Calculated properties

DFT (r2SCAN) gives P1 Se1 Y2 in I4_1/amd, tetragonal an average volume of yttrium atoms by Bader partitioning of 15.5 Å^3, an average volume of phosphorus atoms by Bader partitioning of 31.4 Å^3 and an average volume of selenium atoms by Bader partitioning of 31.1 Å^3. r2SCAN+rVV10 predicts that Fddd TiGe2(001) on R-3m Bi2Se3(0001) has a d_min (film–substrate) of 2.70 angstrom and an interfacial dipole of -0.38 eV. hybrid DFT (HSE06) gives Li25 Mn1 O13 in C2/m, monoclinic a volume of 8.4 Å^3/atom. hybrid DFT (HSE06) gives Al2 Fe1 Sr1 in P2_1/m, monoclinic a magnetic moment per atom of 0.00 μB/atom. PET-OMat-S (machine-learned potential) gives Ru1 Ta4 in I4/m, tetragonal a frequency of the lowest Γ-point optical mode (negative values denote imaginary frequencies) of 127.5 cm-1. SCAN predicts that Br1 Cl2 I3 Y2 in P1, triclinic has a theoretical bandgap energy of 3.56 eV. r2SCAN+rVV10 with HSE06 band edges gives the rhombohedral cadmium cyanamide (11-20)/cubic YNiBi(110) interface a valence band offset of the film with respect to the substrate of -2.17 eV and a conduction band offset of the film with respect to the substrate of 1.21 eV. r2SCAN+rVV10 with HSE06 band edges gives H_i in Al1 Cd1 S1 Sb1 in R3m, rhombohedral (growth conditions giving the lowest defect formation energy) a formation energy at the VBM for charge state +1 of 1.33 eV and a formation energy at the VBM for charge state -1 of 2.49 eV. DFT (r2SCAN) predicts that As1 H1 O5 Sr1 Zn1 in P2_12_12_1, orthorhombic (remark: signs depend on the cell's orientation) has an ionic contribution to the Pockels coefficient r41 of -0.41 pm/V, an ionic contribution to the Pockels coefficient r63 of -0.26 pm/V and an ionic contribution to the Pockels coefficient r52 of -0.25 pm/V. r2SCAN with HSE06 band edges predicts that H_i in Ba1 O9 Te4 in C2/c, monoclinic has a (+/-) transition level above the valence band of 2.60 eV and a (+/-) transition level below the conduction band of 1.70 eV. hybrid DFT (HSE06) gives holes in Tb(HCO2)3 in R3m a Seebeck coefficient S at T = 600 K and doping concentration 1e+18 cm⁻³ of 837 μV/K, a Seebeck coefficient S at T = 600 K and doping concentration 1e+19 cm⁻³ of 638 μV/K, a Seebeck coefficient S at T = 600 K and doping concentration 1e+20 cm⁻³ of 440 μV/K and a Seebeck coefficient S at T = 600 K and doping concentration 1e+21 cm⁻³ of 240 μV/K. r2SCAN+rVV10 gives Ca2 I6 Sn1 in P-31m, trigonal a principal EFG component V_zz at the Ca site of 0.151 ×10²¹ V/m², a η_Q(Ca) of 0.00, a magnitude of the Ca quadrupole coupling constant of 0.149 MHz, a highest ν_NQR(Ca) of 0.032 MHz, a principal EFG component V_zz at the Sn site of 0.33 ×10²¹ V/m² and a η_Q(Sn) of 0.00.